Computed values

When a film of In(110) on MgSb2O6(100), fit 2 is calculated with r2SCAN+rVV10, the shortest film–substrate distance is 2.19 Å and the interface dipole is -2.25 eV.
When a film of HfW2(110) on Ga7Te10(01-12) is calculated with r2SCAN+rVV10, the shortest film–substrate distance is 2.52 Å and the interface dipole is -0.84 eV.
When a film of ScPt3(100) on NaCl(100), fit 2 is calculated with r2SCAN+rVV10, the shortest film–substrate distance is 2.91 Å and the interface dipole is 1.18 eV.
When P63/mmc Ti2AlN(0001) on P21/c ZnAs2(010) is calculated with r2SCAN+rVV10, the shortest film–substrate distance is 2.43 Å and the interface dipole is 0.0124 eV.
We ran r2SCAN+rVV10 on a film of PbZrO3(001) on AgLaOS(001) and found that its shortest film–substrate distance is 2.28 Å.
When P63/mcm Hf5Al3N(10-10) on Cc Cu2SnS3(010) is calculated with r2SCAN+rVV10, the shortest film–substrate distance is 2.25 Å and the interface dipole is -0.19 eV.
We ran r2SCAN+rVV10 on a film of Co2FeAl(110) on Bi2S3(100) and found that its shortest film–substrate distance is 2.18 Å.
When a film of Ba2Nb5O9(001) on MgO(100) is calculated with r2SCAN+rVV10, the shortest film–substrate distance is 2.16 Å and the interface dipole is 0.190 eV.
When a film of SiO2(110) [I-42d] on GeSe(100) is calculated with r2SCAN+rVV10, the shortest film–substrate distance is 1.89 Å.
We ran r2SCAN+rVV10 on a film of Lu(0001) on SiC(110) [F-43m] and found that its shortest film–substrate distance is 2.20 Å and its interface dipole is -1.87 eV.
We ran r2SCAN+rVV10 on a film of Ag(110) on AlF3(11-20), fit 2 and found that its shortest film–substrate distance is 2.72 Å and its interface dipole is -0.0754 eV.
We ran r2SCAN+rVV10 on a film of NbAs(001) on CoSi(100) and found that its shortest film–substrate distance is 2.29 Å.